K2YScTe4 (P2/m) was studied in r2SCAN, where its unit-cell volume equals 273.6 Å³, its number of formula units Z equals 1 and its volume per atom equals 34.20 Å³. carlinite (Tl2S) was studied in HSE06 (remark: it relaxed far from the starting structure), where its unit-cell volume (hexagonal axes) equals 2768 Å³, its number of formula units Z equals 27 and its volume per atom equals 34.17 Å³.